First-principles data

Crystal & Symmetry & Theory & Remark & Result \\
\hline
monoclinic MgLiKBr$_{4}$ & P2$_{1}$/m & r²SCAN+rVV10 shifted to the HSE06 gap & - & refractive index at long wavelengths 1.70; electronic permittivity 2.90; refractive index at 589 nm 1.73; birefringence at long wavelengths 0.020; birefringence at 589 nm 0.021; Abbe number 37 \\
monoclinic VInZnF$_{6}$ & C2 & r²SCAN+U & without LO-TO splitting & top optical phonon 502 cm-1 \\
orthorhombic Zr$_{2}$BeCaN$_{4}$ & Cmcm & HSE06 & - & calculated band gap 1.42 eV \\
rhombohedral Sn$_{2}$Bi$_{2}$Te$_{3}$ & R$\bar{3}$m & r²SCAN+rVV10 & - & calculated band gap 0.00 eV \\